Calculated properties

AgPdYSi2 [I-4m2] was studied in r²SCAN, where its bulk modulus B0 equals 126 GPa.
Sn2ZrSc3 [P-4m2] was studied in GGA-PBEsol, where its bulk modulus B0 equals 79 GPa.
TiCeGe [I4/mmm] was studied in r²SCAN, where its bulk modulus B0 equals 73 GPa.
PtRuMoW [Pmmm] was studied in PET-OMAD-S (machine-learned potential), where its bulk modulus B0 equals 290 GPa.
Within r2SCAN+rVV10, MnP2S6 [R3] is found to have a bulk modulus B0 of 27 GPa.
Within r²SCAN, Al4Ga3MgCa2 [P-4m2] is found to have a bulk modulus B0 of 59 GPa.
Within r²SCAN, CaBi3Ru4O14 [C2] is found to have a bulk modulus B0 of 150 GPa.
Mn3TeO8 [P1] was studied in r2SCAN+U, where its bulk modulus B0 equals 182 GPa.
Within r²SCAN, GaAl3Ru4 [Im-3m] is found to have a bulk modulus B0 of 225 GPa.
Zn15Ni13Co2O32H2 [Cm] was studied in r2SCAN+U, where its bulk modulus B0 equals 187 GPa.
Pt3Ir2Al [Cmmm] was studied in GGA-PBEsol, where its bulk modulus B0 equals 282 GPa.
WMnMg2O6 [R3] was studied in r2SCAN+U, where its bulk modulus B0 equals 148 GPa.